Crystal  Symmetry  Theory  Compression modulus [GPa]  expt.
Li₆NH₃  C2/c, no. 15  GGA-PBE  20  -
rock-salt cesium chloride  -  LDA  20  CsCl (CsCl type, Pm-3m): bulk modulus = 18.2 GPa (300 K, adiabatic)
sodium orthoantimonate  P2/c, no. 13  r²SCAN  78  -
NaCl-type yttrium monosulfide  -  GGA-PBEsol  104  bulk modulus = 93 GPa